FeNi<sub>2</sub>Te<sub>4</sub> (C2/m, #12), at 7.5 GPa | N12 (remark: doubtful: the average over energy may be far from the value at the Fermi level itself, and can even change the other way) | density of states within about 0.2 eV of the Fermi level: 0.721 states/eV per atom
Ta<sub>5</sub>Cr<sub>4</sub> (I4/mmm, #139), -2% biaxial strain parallel to (110) | DFT (r2SCAN) | density of states within about 0.2 eV of the Fermi level: 0.770 states/eV per atom | mean in-plane stress, positive in tension: -6.705 GPa